First-principles data

According to hybrid DFT (HSE06), Ta4CdMgO12 [No. 65] has a unit cell volume of 429.1 Å³ and a number of formula units Z of 2. At the r2SCAN+rVV10 level, TlMgSbCl6 [P312] shows a unit cell volume of 265.2 Å³ and a number of atoms in the cell of 9. At the DFT (r2SCAN) level, ScTi2Ir9 [P4/mmm] shows a unit cell volume (Z = 1) of 174.4 Å³ and a volume per atom of 14.53 Å³. According to DFT-PBEsol, AlGaCu2Co2Ti2 [No. 115] has a unit cell volume of 100.2 Å³, a number of atoms in the cell of 8 and a volume per atom of 12.52 Å³.